Simulation summary

Fe2H3P3O9 (P63/m), T/K = 300 by r2SCAN+U => third- to second-order force ratio F_3/F_2 in percent at classical thermal displacements 15
Pd2SrBa (Pmc21) by DFT-r2SCAN => LSPR quality factor −ε′/ε″ (λ = 633 nm) 0.00, opaque-surface solar absorptance α_sol 51 %, visible light transmission (VLT) through a 10 nm film 41 %, hyperbolic window width 0.00 eV, avg. Im ε_inter for λ from 800 to 2500 nm 28
AlZn3Pt4Sr2 (P-4m2) by DFT-r2SCAN => cell volume per atom 19.4 Å3/atom
MnMg2LiN4 (Pmn21) by r2SCANh => ΔH_f -0.39 eV atom⁻¹
ZnCdTe2 (Cm), T/K = 300 by r2SCAN+rVV10 => phonon frequency below which 50% of the heat is carried for a grain size of 100 nm 40 cm-1, phonon frequency below which 90% of the heat is carried for a grain size of 100 nm 90 cm-1
Rb2Cs4PAs (P-6m2) by DFT-PBEsol => cell volume per atom 42.9 Å3/atom
InNaSe2 (R-3m) by r2SCAN+rVV10 => modulus of rigidity 29 GPa, Young modulus 71 GPa
CoPbLiH6 (P3m1) by MACE-MPA-0 (machine-learned potential) => cell volume per atom 9.9 Å3/atom